With r2SCAN+rVV10, we obtain for Pu2NpTl2S6 in C2/m, No. 12 a unit-cell volume of 633.6 Å³ and a number of atoms in the cell of 22. With r2SCAN+rVV10, we obtain for GaCdAgTe3 in Cm, No. 8 a conventional cell volume (Z = 2) of 380.0 Å³.